{"compound": "ordered Hf0.5Ti0.5N", "space_group": "P4/mmm", "system": "uniaxially strained by +1.6% along [110]", "method": "PET-OMat-S (machine-learned potential)", "lowest ω_opt(Γ) (< 0 if imaginary) [cm⁻¹]": 188.6}
{"compound": "ilmenite-type magnesium metagermanate", "system": "at a pressure of 12 GPa", "method": "GGA-PBEsol", "hole eff. mass (directional harmonic avg.) [m0]": 1.966, "shear modulus (VRH average) [GPa]": 114.9, "polycrystalline Young's modulus (Hill) [GPa]": 295.7, "C11 [GPa]": 424.0, "C12 [GPa]": 182.9}
{"compound": "L10 GaTi", "method": "anisotropic Eliashberg theory in PBEsol", "anisotropic Eliashberg Tc [K]": 0.5}
{"compound": "Ba3BPO3", "space_group": "P63/mmc", "system": "+2% biaxial strain in the (0001) plane, other dimensions held", "method": "r2SCAN meta-GGA", "static k value": 16.8}
{"compound": "HgZn2S3", "space_group": "P3m1", "method": "GLLB-SC", "hole eff. mass (directional harmonic avg.) [m0]": 0.419}
{"compound": "Ta6Ba3Si4O26", "space_group": "P-62m", "method": "r2SCAN meta-GGA", "crystal density [g/cm3]": 6.15, "energy above the convex hull of competing phases [meV atom⁻¹]": -29, "atomisation energy per atom [eV per atom]": 6.98}
{"compound": "Cu4KS3", "space_group": "P4/mmm", "method": "HSEsol", "formation energy per atom [eV per atom]": -0.53}
{"compound": "Cu4O5", "space_group": "C2/m", "method": "the learned potential PET-OMATPES", "MLIP-only relaxed energy of the most stable alternative structure found minus that of the crystal [meV atom⁻¹]": -30}